Formula	Functional	Remark	Result
MgGeP<sub>2</sub>(001) [I-42d] on top of CaZrO<sub>3</sub>(010) [Pnma]	r²SCAN+rVV10	-	work of separation (WoS) 1.30 J/m²; shortest nearest-neighbor distance across the interface 1.75 Å; interface dipole 3.09 eV
TiTc(110) [Pm-3m] on top of K<sub>2</sub>SiF<sub>6</sub>(110) [Fm-3m]	r²SCAN+rVV10	this method failed a lab check: work of separation	work of separation (WoS) 0.47 J/m²
Ag(111) on Hf-ended HfB2(0001) (aluminium diboride structure)	r²SCAN+rVV10	-	interfacial cleavage energy 3.35 J/m²; work of adhesion (capped at twice the metal surface energy) 2.48 J/m²; contact angle 0 °; interfacial distance 2.53 Å
WS<sub>2</sub>(0001) [P6<sub>3</sub>/mmc] on top of GaGeTe(0001) [R-3m]	r²SCAN+rVV10	-	work of separation (WoS) 0.263 J/m²; shortest nearest-neighbor distance across the interface 3.59 Å; interface dipole 0.0577 eV
NiSi<sub>2</sub>(111) [Fm-3m] on top of Ge<sub>2</sub>Sb<sub>2</sub>Te<sub>5</sub>(0001) [P-3m1]	r²SCAN+rVV10	this method failed a lab check: work of separation	work of separation (WoS) 0.54 J/m²
Cr(110) [Im-3m] on top of Lu<sub>2</sub>O<sub>3</sub>(110) [Ia-3]	r²SCAN+rVV10	this method failed a lab check: work of separation	work of separation (WoS) 1.59 J/m²
F-43m ZnSe(110) on F-43m GaP(110)	r²SCAN+rVV10	-	interfacial separation energy per unit area 1.56 J/m²; distance between the closest film and substrate atoms 2.30 Å; interface dipole -0.08 eV
SiS<sub>2</sub>(100) [Ibam] on top of Ge<sub>4</sub>As<sub>2</sub>Te<sub>7</sub>(0001) [R-3m]	r²SCAN+rVV10	-	work of separation (WoS) 0.143 J/m²; shortest nearest-neighbor distance across the interface 3.73 Å; interface dipole -0.0800 eV